Computed values

Y2BiO5 [P21/c] / r2SCAN+rVV10 / calculated minimum direct energy gap 1.37 eV
zinc-blende Ge0.5Si0.5 / HSE06+D3 / calculated minimum direct energy gap 2.86 eV / bandgap calculated with spin–orbit coupling (SOC) 0.99 eV / mass density 4.03 g/cm³ / energy relative to the most stable decomposition products 16 meV atom⁻¹ [measured: Ge0.5Si0.5 (alloy, amorphous): optical gap 1.45 eV (film, hydrogenated a-Si,Ge:H, about 50 at.% Ge, glow discharge, Tauc plot)]